Formula & Symmetry & Case & Theory & Result \\
\hline
CaRhIn(001) surface & No. 62 & terminated by Ca over Rh & r2SCAN & outer atoms move out from slab middle (Ca) -0.06 Å \\
Ti6C3N2(10-1) surface & No. 12 & terminated by Ti over Ti4C3N2 & r2SCAN & outer atoms move out from slab middle (Ti) -0.15 Å \\